Simulation summary

Li3LaSe3 (R-3) by DFT (r2SCAN) → elastic constant (C11) 61.7 GPa, elastic constant (C12) 20.9 GPa, elastic constant (C13) 24.1 GPa, elastic constant (C33) 72.6 GPa, elastic constant (C44) 27.1 GPa, elastic constant (C14) 0.8 GPa
tetragonal Sc5Pt4In (#123) by DFT (r2SCAN) → elastic constant (C11) 166 GPa, elastic constant (C12) 97.0 GPa, elastic constant (C13) 104 GPa, elastic constant (C33) 130 GPa, elastic constant (C44) 55.3 GPa, elastic constant (C66) 50.9 GPa
monoclinic KNaZnO2 (#15) by DFT (r2SCAN) → elastic constant (C11) 99.5 GPa, elastic constant (C12) 55.7 GPa, elastic constant (C13) 54.4 GPa, elastic constant (C22) 81.5 GPa, elastic constant (C23) 28.8 GPa, elastic constant (C33) 117 GPa
AgTiF6 (P-1) by DFT (r2SCAN) → elastic constant (C11) 45.2 GPa, elastic constant (C12) -1.7 GPa, elastic constant (C13) 19.8 GPa, elastic constant (C22) 33.4 GPa, elastic constant (C23) 17.6 GPa, elastic constant (C33) 56.3 GPa